Computed values

1. Mn2RuC6N6 [No. 162]: DFT (PBEsol) (remark: not the ground state) magnetic moment per formula unit 10.00 μB
2. BiCrGeO6 [No. 102]: r2SCAN+U net magnetic moment 0.00 μB/formula unit
3. Ca(OH)2·H2O [Pm]: r2SCAN+D3 total spin moment per formula unit 0.00 μB
4. Fe5Ga2Si [No. 166]: DFT (PBEsol) total spin moment 0.00 μB/formula unit
5. Tl3NbO4 [No. 173]: r2SCANh magnetic moment 0.00 μB per formula unit
6. GdPt2Ge2 [P4/nmm]: r2SCAN meta-GGA magnetic moment 0.00 μB per formula unit
7. LiLuSn2 [No. 63]: r2SCAN meta-GGA magnetic moment 0.00 μB/formula unit
8. CaCrSb [P4/nmm]: r2SCAN meta-GGA magnetic moment 0.00 μB per formula unit